monoclinic TiLi2O3 (C2/m, #12)
functional: hybrid DFT (HSE06)
volume of the conventional unit cell: 210.2 Å³
number of atoms in the cell: 24

cubic SiAs (Fd-3m, #227)
functional: DFT (r2SCAN)
volume of the conventional unit cell (Z = 32): 2508 Å³
volume per atom: 39.18 Å³

monoclinic VBiSiO6 (P2_1/c, #14)
functional: r²SCAN+rVV10
volume of the conventional unit cell (36 atoms): 526.0 Å³

orthorhombic PtSi
functional: MACE-MPA-0 (machine-learned potential)
volume of the conventional unit cell (Z = 4): 121.4 Å³

orthorhombic Cu2InRh (Pmm2, #25)
functional: r²SCAN+SOC
volume of the conventional unit cell: 115.6 Å³
number of formula units Z: 2

tetragonal AlSc2CSn (P4/mmm, #123)
functional: LAK
volume of the conventional unit cell: 87.39 Å³
number of atoms in the cell: 5

rhombohedral In2TeSe (R3m, #160)
functional: MACE-MPA-0+D3(BJ) (machine-learned potential)
volume of the conventional unit cell (hexagonal axes): 782.0 Å³
number of atoms in the cell: 24

tetragonal RbCsH2 (P4/mmm, #123)
functional: DFT-PBEsol
volume of the conventional unit cell (4 atoms): 114.3 Å³
volume per atom: 28.57 Å³

SrCaAu2Si2 (P-3m1)
functional: DFT-PBEsol
volume of the conventional unit cell: 137.2 Å³
number of atoms in the cell: 6

MgLuCuP2 (P3m1)
functional: DFT (r2SCAN)
volume of the conventional unit cell: 91.67 Å³
number of atoms in the cell: 5

Co2Sn3Te3 (R-3)
functional: DFT (r2SCAN)
volume of the conventional unit cell (hexagonal axes): 2288 Å³
number of atoms in the cell: 96

cubic IrKRb2O6 (Fm-3m, #225)
functional: vdW-DF-cx
volume of the conventional unit cell (Z = 4): 692.3 Å³

tetragonal NiSrSi2O6 (I4/m, #87)
functional: r²SCAN+U
volume of the conventional unit cell: 535.6 Å³
number of atoms in the cell: 40

orthorhombic perovskite ScNdO3
functional: DFT (LDA)
volume of the conventional unit cell (Z = 4): 248.2 Å³
volume per atom: 12.41 Å³

tetragonal BiOCl (P4/nmm)
functional: r²SCAN+D4
volume of the conventional unit cell: 112.2 Å³
number of atoms in the cell: 6

tetragonal BeMgPo2 (P-4m2, #115)
functional: hybrid DFT (HSE06)
volume of the conventional unit cell: 122.0 Å³
number of formula units Z: 1
volume per atom: 30.50 Å³

monoclinic InPt5Ba12 (C2/m, #12)
functional: r²SCAN+rVV10
volume of the conventional unit cell: 1678 Å³
number of atoms in the cell: 36

rhombohedral Zr16Pb15AgO48 (R3, #146)
functional: DFT (r2SCAN)
volume of the conventional unit cell (hexagonal axes, 240 atoms): 3444 Å³

monoclinic W2SiGe3 (Cm, #8)
functional: DFT-PBEsol
volume of the conventional unit cell: 217.2 Å³
number of formula units Z: 2

monoclinic GaNiY2 (P2_1/m, #11)
functional: DFT (r2SCAN)
volume of the conventional unit cell (8 atoms): 174.9 Å³

monoclinic Ni6Si7Ge (Pm, #6)
functional: DFT (r2SCAN)
volume of the conventional unit cell: 181.5 Å³
number of atoms in the cell: 14

tetragonal Al4CuAg (I422, #97)
functional: DFT (LDA)
volume of the conventional unit cell: 186.2 Å³
number of atoms in the cell: 12
volume per atom: 15.51 Å³

orthorhombic TiSnBa2O6 (Pmm2, #25)
functional: SevenNet-l3i5 (machine-learned potential)
volume of the conventional unit cell: 140.4 Å³
number of atoms in the cell: 10

monoclinic Ge2SSe (Cm, #8)
functional: DFT-PBEsol
volume of the conventional unit cell: 163.7 Å³
number of formula units Z: 2

tetragonal Ga2Co2Mn2SrGe2 (P4mm, #99)
functional: DFT (r2SCAN)
volume of the conventional unit cell (9 atoms): 146.9 Å³

AlGa2N3 (Cmc21)
functional: DFT (LDA)
volume of the conventional unit cell (24 atoms): 260.6 Å³

orthorhombic Na4KI5 (Immm, #71)
functional: DFT-PBEsol
volume of the conventional unit cell (20 atoms): 697.9 Å³
volume per atom: 34.90 Å³

monoclinic Ta2Sc4C5 (P2/m, #10)
functional: DFT (r2SCAN)
volume of the conventional unit cell (Z = 1): 144.1 Å³
volume per atom: 13.10 Å³

monoclinic LiGeTaO5 (C2/c, #15)
functional: PET-OMat-S (machine-learned potential)
volume of the conventional unit cell (32 atoms): 414.2 Å³

monoclinic ScBiTe3 (Cm, #8)
functional: DFT (LDA)
volume of the conventional unit cell (Z = 2): 304.6 Å³
volume per atom: 30.46 Å³

monoclinic Ni2PO4F (Cc, #9)
functional: DFT (r2SCAN)
volume of the conventional unit cell: 677.1 Å³
number of formula units Z: 8

rhombohedral Cu6Ge (R-3m, #166)
functional: DFT (r2SCAN)
volume of the conventional unit cell (hexagonal axes, Z = 3): 252.0 Å³